Y<sub>4</sub>RuIr<sub>2</sub> (R-3m)
functional: r²SCAN
ruthenium electric field gradient (V<sub>zz</sub>): 0.59 ×10²¹ V/m²
EFG asymmetry parameter η at the Ru site: 0.00
Ru quadrupolar coupling constant C<sub>Q</sub> (absolute value): 6.57 MHz
highest NQR transition frequency for Ru: 1.97 MHz

Cr<sub>3</sub>B<sub>4</sub> (Immm)
functional: revPBE
Cr spin magnetic moment m<sub>s</sub>: 0.00 Bohr magnetons

Ca<sub>2</sub>(AsO<sub>4</sub>)Cl (Pbcm)
functional: r²SCAN
hole eff. mass (b direction): 0.71 mₑ
c-axis hole mass m<sub>h</sub>,c: 33 mₑ

La<sub>2</sub>O<sub>3</sub> (R-3c), n-type carriers
functional: HSE06 with spin–orbit coupling
maximum power factor divided by relaxation time at 300 K: 4.7 ×10¹⁰ W/(m K² s)
maximum power factor divided by relaxation time at 600 K: 15 ×10¹⁰ W/(m K² s)
maximum power factor divided by relaxation time at 900 K: 30 ×10¹⁰ W/(m K² s)